First-principles data

## Sr2MgAlIn2 (space group P1)
HISS results
volume of the unit cell: 173.5 Å³
number of formula units Z: 1

## Ir2Ga2Al (space group Immm)
r2SCAN meta-GGA results
conventional cell volume (Z = 2): 140.1 Å³

## rock-salt hafnium carbide (space group Fm-3m, no. 225)
LAK results
volume of the conventional unit cell (Z = 4): 101.9 Å³
volume per atom: 12.74 Å³

## antiperovskite Sc3InN (space group Pm-3m, no. 221)
PET-OMat-S (machine-learned potential) results
volume of the conventional unit cell (Z = 1): 89.47 Å³

## Ba3HfSn2O9 (space group P4/mmm, no. 123)
MACE-MPA-0 (machine-learned potential) results
conventional cell volume: 220.7 Å³
number of formula units Z: 1

## K2La2AlNb2O10 (space group I4/mmm, no. 139)
r2SCAN meta-GGA results
cell volume (Z = 2): 455.6 Å³

## ScV2B6 (space group P6/mmm, no. 191)
r2SCAN+rVV10 results
unit cell volume (Z = 2): 150.8 Å³
volume per atom: 8.380 Å³

## Mg2TaO3 (space group P-3m1, no. 164)
r2SCAN-L results
cell volume V: 58.49 Å³
number of formula units Z: 1